DFT results

Compound	Space group	Functional	Result
ZrV2Ga4	I4/mmm, tetragonal	r2SCAN+D3(BJ)-ATM	unit-cell volume (Z = 2) 211.2 Å³
RbNa3Li12Si4O16	I4/m, tetragonal	r²SCAN	unit-cell volume 738.7 Å³; number of formula units Z 2
Pb3Si5	Amm2, orthorhombic	GGA-PBEsol	unit-cell volume (16 atoms) 424.6 Å³
YPdAsP	P4/nmm	PBEsol+U	unit-cell volume (Z = 2) 145.1 Å³
alpha-SnSe	Pnma, orthorhombic	r²SCAN	unit-cell volume (Z = 4) 226.5 Å³; volume per atom 28.31 Å³
LiTcO4	Cmcm, orthorhombic	PET-OMat-S (machine-learned potential)	unit-cell volume 337.4 Å³; number of atoms in the cell 24; volume per atom 14.06 Å³
MgHfZrAg	P4mm	mBEEF	unit-cell volume (Z = 1) 82.53 Å³
Li4OBr2	I4/mmm	LDA	unit-cell volume (Z = 2) 194.0 Å³; volume per atom 13.86 Å³
ThRh2Ge2	I4/mmm	r2SCAN+rVV10	unit-cell volume (10 atoms) 179.3 Å³
CsRbZn2P2	P-3m1, trigonal	r²SCAN	unit-cell volume (6 atoms) 163.2 Å³
RhCu2Al2	P3m1, trigonal	GGA-PBEsol	unit-cell volume 70.97 Å³; number of atoms in the cell 5; volume per atom 14.19 Å³
rock-salt AgCl	Fm-3m	LDA	unit-cell volume 156.3 Å³; number of atoms in the cell 8
Rb2GeIBr3	Cm	r2SCAN+rVV10	unit-cell volume (Z = 2) 523.2 Å³; volume per atom 37.37 Å³
Sc2Te2S	C2/c, monoclinic	r2SCAN+rVV10	unit-cell volume (Z = 16) 2130 Å³; volume per atom 26.62 Å³
defect chalcopyrite CdIn2Te4	I-4, tetragonal	optB88-vdW	unit-cell volume 506.7 Å³; number of atoms in the cell 14
ThCoH8	Fm-3m, cubic	r²SCAN	unit-cell volume (Z = 4) 255.6 Å³
Li2InAlSe2S2	C2, monoclinic	MACE-MPA-0 (machine-learned potential)	unit-cell volume (16 atoms) 375.0 Å³
Co2O3	Ia-3, cubic	LDA	unit-cell volume 667.4 Å³; number of atoms in the cell 80
Ga3AlP3As	R3m	GFN1-xTB (tight binding)	unit-cell volume (hexagonal axes, 24 atoms) 537.0 Å³
Sn2P	I4_1/amd, tetragonal	PBE+D3(BJ)	unit-cell volume 281.9 Å³; number of atoms in the cell 12
La2YScO6	P3m1	r²SCAN	unit-cell volume 143.0 Å³; number of atoms in the cell 10
GaSbO4	Cmmm	GGA-PBEsol	unit-cell volume (Z = 2) 130.4 Å³
CsIn2ZrCl8	P-1, triclinic	r2SCAN+rVV10	unit-cell volume (Z = 1) 368.0 Å³; volume per atom 30.67 Å³
HgInTeI	P3m1, trigonal	rVV10	unit-cell volume 150.9 Å³; number of formula units Z 1